Calculated properties

Ag3Sb (space group No. 221)
functional: LDA
volume of the unit cell: 71.53 Å³
number of formula units Z: 1

Cr4RhPt (space group No. 216)
functional: LDA
conventional cell volume: 284.4 Å³
number of atoms in the cell: 24

CuAuIn2Te4 (space group No. 82)
functional: N12
cell volume V (16 atoms): 502.8 Å³

T2-Mo5B2Si
functional: LDA
cell volume V: 389.9 Å³
number of formula units Z: 4
volume per atom: 12.18 Å³

La3InSe6 (space group No. 36)
functional: r²SCAN+rVV10
volume of the unit cell (Z = 4): 1202 Å³

LaLi4In (space group No. 65)
functional: SOGGA
unit cell volume (Z = 2): 259.6 Å³

RbTlLiMnH6 (space group No. 156)
functional: MACE-MPA-0 (machine-learned potential)
volume of the conventional unit cell (Z = 1): 134.9 Å³
volume per atom: 13.49 Å³

27R-SiC
functional: PET-MAD-S 1.6 (machine-learned potential)
cell volume V (hexagonal axes, Z = 27): 559.2 Å³
volume per atom: 10.36 Å³

K2Na2Sm4Ta2O13 (space group No. 15)
functional: r2SCAN
cell volume V: 1378 Å³
number of atoms in the cell: 92

Mg2Zn2SnSiO8 (space group No. 12)
functional: HSE06
cell volume: 294.7 Å³
number of formula units Z: 2

Lu2TaNbO8 (space group No. 3)
functional: PBEsol
volume of the unit cell: 140.7 Å³
number of formula units Z: 1

tetradymite-type Sb2SeTe2 (space group No. 166)
functional: r²SCAN+rVV10
unit-cell volume (hexagonal axes, 15 atoms): 466.1 Å³
volume per atom: 31.07 Å³